Calculated properties

r²SCAN+rVV10 run on monoclinic PdHgCu₃ (space group C2/c) finished: formation energy from the elements = -0.03 eV per atom
r²SCAN+rVV10 run on SrZrN₂(10-14) (R-3m) covered by Ho(10-11) (P6₃/mmc) finished: shortest interatomic distance across the interface = 2.21 Å, interfacial dipole = 1.19 eV